Simulation summary

Compound; Space group; Method; Result
C3 Ca3 Se1; P-6m2; DFT (r2SCAN); "vibrational Helmholtz energy A_vib at 50 K 66 meV per atom; vibrational Helmholtz energy A_vib at 100 K 63 meV per atom; vibrational Helmholtz energy A_vib at 200 K 50 meV per atom; vibrational Helmholtz energy A_vib at 298 K 27 meV per atom; vibrational Helmholtz energy A_vib at 600 K -78 meV per atom; vibrational Helmholtz energy A_vib at 1000 K -272 meV per atom"
As2 Cu1 O6; C2/m; DFT (r2SCAN); "vibrational Helmholtz energy A_vib at 50 K 81 meV per atom; vibrational Helmholtz energy A_vib at 100 K 80 meV per atom; vibrational Helmholtz energy A_vib at 200 K 74 meV per atom; vibrational Helmholtz energy A_vib at 298 K 62 meV per atom; vibrational Helmholtz energy A_vib at 1000 K -156 meV per atom"
Ba2MgSb2 (barium magnesium antimonide); Ibam; r2SCAN+rVV10; "vibrational Helmholtz energy A_vib at 50 K 19 meV per atom; vibrational Helmholtz energy A_vib at 100 K 11 meV per atom; vibrational Helmholtz energy A_vib at 200 K -18 meV per atom; vibrational Helmholtz energy A_vib at 298 K -60 meV per atom; vibrational Helmholtz energy A_vib at 600 K -230 meV per atom; vibrational Helmholtz energy A_vib at 1000 K -517 meV per atom"
Rb2NaVF6 (rubidium sodium vanadium fluoride); R-3m; r2SCAN+U; "vibrational Helmholtz energy A_vib at 50 K 41 meV per atom; vibrational Helmholtz energy A_vib at 100 K 38 meV per atom; vibrational Helmholtz energy A_vib at 200 K 22 meV per atom; vibrational Helmholtz energy A_vib at 298 K -4 meV per atom; vibrational Helmholtz energy A_vib at 600 K -124 meV per atom; vibrational Helmholtz energy A_vib at 1000 K -342 meV per atom"
Sr3Al4O9 (strontium aluminum oxide); P-1; DFT (r2SCAN); "vibrational Helmholtz energy A_vib at 50 K 75 meV per atom; vibrational Helmholtz energy A_vib at 100 K 73 meV per atom; vibrational Helmholtz energy A_vib at 200 K 64 meV per atom; vibrational Helmholtz energy A_vib at 298 K 49 meV per atom; vibrational Helmholtz energy A_vib at 600 K -34 meV per atom; vibrational Helmholtz energy A_vib at 1000 K -197 meV per atom"
ordered W0.5Mo0.5Se2; P-6m2; r2SCAN+rVV10; "vibrational Helmholtz energy A_vib at 50 K 36 meV per atom; vibrational Helmholtz energy A_vib at 100 K 34 meV per atom; vibrational Helmholtz energy A_vib at 200 K 18 meV per atom; vibrational Helmholtz energy A_vib at 298 K -8 meV per atom; vibrational Helmholtz energy A_vib at 600 K -129 meV per atom; vibrational Helmholtz energy A_vib at 1000 K -349 meV per atom"
Cs3ZnBr5 (cesium zinc bromide); I4/mcm; r2SCAN+rVV10; "vibrational Helmholtz energy A_vib at 50 K 13 meV per atom; vibrational Helmholtz energy A_vib at 100 K 2 meV per atom; vibrational Helmholtz energy A_vib at 200 K -35 meV per atom; vibrational Helmholtz energy A_vib at 298 K -84 meV per atom; vibrational Helmholtz energy A_vib at 600 K -280 meV per atom; vibrational Helmholtz energy A_vib at 1000 K -598 meV per atom"
cuprous oxide (Cu2O); I41/amd; DFT (r2SCAN); "vibrational Helmholtz energy A_vib at 50 K 44 meV per atom; vibrational Helmholtz energy A_vib at 100 K 40 meV per atom; vibrational Helmholtz energy A_vib at 200 K 20 meV per atom; vibrational Helmholtz energy A_vib at 298 K -8 meV per atom; vibrational Helmholtz energy A_vib at 600 K -136 meV per atom; vibrational Helmholtz energy A_vib at 1000 K -363 meV per atom"
PtS; P42/mmc; DFT (r2SCAN); "vibrational Helmholtz energy A_vib at 50 K 46 meV per atom; vibrational Helmholtz energy A_vib at 100 K 42 meV per atom; vibrational Helmholtz energy A_vib at 200 K 27 meV per atom; vibrational Helmholtz energy A_vib at 298 K 3 meV per atom; vibrational Helmholtz energy A_vib at 600 K -112 meV per atom; vibrational Helmholtz energy A_vib at 1000 K -322 meV per atom"
I-copper(I) tetrathiomolybdate; I-42m; r2SCAN+rVV10; "vibrational Helmholtz energy A_vib at 50 K 42 meV per atom; vibrational Helmholtz energy A_vib at 100 K 39 meV per atom; vibrational Helmholtz energy A_vib at 200 K 24 meV per atom; vibrational Helmholtz energy A_vib at 298 K -2 meV per atom; vibrational Helmholtz energy A_vib at 600 K -120 meV per atom; vibrational Helmholtz energy A_vib at 1000 K -334 meV per atom"
lead titanate (PbTiO3); P21/m; DFT (r2SCAN); "vibrational Helmholtz energy A_vib at 50 K 59 meV per atom; vibrational Helmholtz energy A_vib at 100 K 56 meV per atom; vibrational Helmholtz energy A_vib at 200 K 42 meV per atom; vibrational Helmholtz energy A_vib at 298 K 21 meV per atom; vibrational Helmholtz energy A_vib at 600 K -83 meV per atom; vibrational Helmholtz energy A_vib at 1000 K -276 meV per atom"
F1 Nd1 Se1; P4/nmm; DFT (r2SCAN); "vibrational Helmholtz energy A_vib at 50 K 32 meV per atom; vibrational Helmholtz energy A_vib at 100 K 28 meV per atom; vibrational Helmholtz energy A_vib at 200 K 10 meV per atom; vibrational Helmholtz energy A_vib at 298 K -18 meV per atom; vibrational Helmholtz energy A_vib at 600 K -150 meV per atom; vibrational Helmholtz energy A_vib at 1000 K -383 meV per atom"
Fe2TiSi; Fm-3m; DFT (r2SCAN); "vibrational Helmholtz energy A_vib at 50 K 55 meV per atom; vibrational Helmholtz energy A_vib at 100 K 55 meV per atom; vibrational Helmholtz energy A_vib at 200 K 48 meV per atom; vibrational Helmholtz energy A_vib at 298 K 32 meV per atom; vibrational Helmholtz energy A_vib at 600 K -54 meV per atom; vibrational Helmholtz energy A_vib at 1000 K -226 meV per atom"
Ag1 Al1 P2 Se6; C2; r2SCAN+rVV10; "vibrational Helmholtz energy A_vib at 50 K 34 meV per atom; vibrational Helmholtz energy A_vib at 100 K 29 meV per atom; vibrational Helmholtz energy A_vib at 200 K 8 meV per atom; vibrational Helmholtz energy A_vib at 298 K -23 meV per atom; vibrational Helmholtz energy A_vib at 600 K -162 meV per atom; vibrational Helmholtz energy A_vib at 1000 K -403 meV per atom"
CoVO4; Cmcm; r2SCAN+U; "vibrational Helmholtz energy A_vib at 50 K 84 meV per atom; vibrational Helmholtz energy A_vib at 100 K 83 meV per atom; vibrational Helmholtz energy A_vib at 200 K 78 meV per atom; vibrational Helmholtz energy A_vib at 298 K 67 meV per atom; vibrational Helmholtz energy A_vib at 600 K -1 meV per atom; vibrational Helmholtz energy A_vib at 1000 K -144 meV per atom"
SrYAgTe3 (strontium yttrium silver telluride); P21/m; r2SCAN+rVV10; "vibrational Helmholtz energy A_vib at 50 K 17 meV per atom; vibrational Helmholtz energy A_vib at 100 K 10 meV per atom; vibrational Helmholtz energy A_vib at 200 K -20 meV per atom; vibrational Helmholtz energy A_vib at 298 K -61 meV per atom; vibrational Helmholtz energy A_vib at 600 K -233 meV per atom; vibrational Helmholtz energy A_vib at 1000 K -521 meV per atom"